Computed values

orthorhombic Li2PdP2O7 (space group Imma); PBE; cell volume V 626.0 Å³; number of atoms in the cell 48
triclinic ordered AgIn0.5Ga0.5S0.5Se1.5 (space group P1); HSE06; cell volume V (8 atoms) 206.1 Å³
Lu3InO (space group Pm-3m); r2SCAN; cell volume V 99.70 Å³; number of formula units Z 1; volume per atom 19.94 Å³
monoclinic CsGaH3 (space group C2/m); r²SCAN+rVV10; cell volume V (20 atoms) 434.6 Å³; volume per atom 21.73 Å³
cubic Ni6CdSb (space group Fm-3m); r2SCAN; cell volume V 400.3 Å³; number of formula units Z 4
rhombohedral SrMgPdAg (space group R3m); SevenNet-l3i5 (machine-learned potential); cell volume V (hexagonal axes, Z = 3) 303.4 Å³
hexagonal TlLaSe2 (space group P6_3/mmc); r2SCAN; cell volume V 259.7 Å³; number of atoms in the cell 8
monoclinic YHfAg (space group P2_1/m); HSE06; cell volume V (Z = 2) 142.1 Å³
NiBO3 (space group Pmma); r²SCAN+rVV10; cell volume V (10 atoms) 82.00 Å³
TiVNbN3 (space group P3m1); MACE-MPA-0 (machine-learned potential); cell volume V (6 atoms) 57.92 Å³
rhombohedral ordered Sr1.5Ca0.5NCl (space group R-3m); PBEsol; cell volume V (hexagonal axes, 48 atoms) 1022 Å³; volume per atom 21.29 Å³
trigonal K2PtC2 (space group P-3m1); PBEsol; cell volume V 116.9 Å³; number of atoms in the cell 5
monoclinic Ti10PbSi (space group C2/m); PBEsol (remark: doubtful: it relaxed to a cell whose proportions differ from the given one's by over 8%); cell volume V (24 atoms) 399.2 Å³
monoclinic ordered Ta1.5Nb1.5GaN (space group Cm); PET-OMat-S (machine-learned potential); cell volume V (20 atoms) 295.0 Å³
Ta6O (space group C2/m); r2SCAN; cell volume V 227.8 Å³; number of formula units Z 2; volume per atom 16.27 Å³
Tl3AsSe2S (space group Cm); PBEsol; cell volume V (Z = 2) 378.8 Å³